Calculated properties

Formula	Symmetry	Functional	Result
Ga<sub>5</sub>AlN<sub>5</sub>As	No. 156	PBEsol+D3	volume of the unit cell (Z = 1) 156.4 Å³; volume per atom 13.04 Å³
MgNiPt2	I4/mmm	PBE	cell volume (8 atoms) 116.8 Å³; volume per atom 14.60 Å³
Ru<sub>7</sub>Ir	No. 187	r2SCAN+SOC	volume of the unit cell (Z = 1) 108.7 Å³
NbCo<sub>3</sub>Te<sub>4</sub>	No. 215	r2SCAN	conventional cell volume 182.4 Å³; number of atoms in the cell 8